Simulation summary

| crystal | symmetry | functional | result |
|---|---|---|---|
| Mg4SSe3 | Pm-3m, No. 221 | BLYP | volume of the conventional unit cell (8 atoms) 170.6 Å³ |
| Li12MnO7 | R-3m, No. 166 | r2SCAN+U | volume of the conventional unit cell (hexagonal axes, 60 atoms) 495.0 Å³ |
| Ag4Cd2SiGeS8 | Pm, No. 6 | DFT-PBEsol | volume of the conventional unit cell (16 atoms) 350.2 Å³ |
| Rb2K4Kr3Te3 | I4/mmm, No. 139 | DFT-r2SCAN | volume of the conventional unit cell 933.6 Å³; number of formula units Z 2 |
| Pt2B | Pnnm, No. 58 | DFT-PBEsol | volume of the conventional unit cell (Z = 2) 77.23 Å³ |
| Zr4Pd4SnGeSi2 | Pm | PET-MAD-S 1.6 (machine-learned potential) | volume of the conventional unit cell 234.0 Å³; number of atoms in the cell 12; volume per atom 19.50 Å³ |
| zirconium triselenide | P2_1/m, No. 11 | HSE06+D3 | volume of the conventional unit cell 179.4 Å³; number of formula units Z 2 |
| GaSc2N3 | Imm2, No. 44 | DFT-PBEsol | volume of the conventional unit cell 159.2 Å³; number of formula units Z 2 |
| ScBN2 | P3m1, No. 156 | DFT-PBEsol | volume of the conventional unit cell 39.97 Å³; number of formula units Z 1 |
| Al2In2P2AsSb | Pmm2, No. 25 | PET-OMat-S (machine-learned potential) | volume of the conventional unit cell (8 atoms) 210.7 Å³; volume per atom 26.34 Å³ |
| β-Ga2O3 | C2/m | MACE-MPA-0 (machine-learned potential) | volume of the conventional unit cell 218.6 Å³; number of formula units Z 4 |
| Ga2InNSbAs | Cm, No. 8 | DFT-r2SCAN | volume of the conventional unit cell (12 atoms) 259.8 Å³ |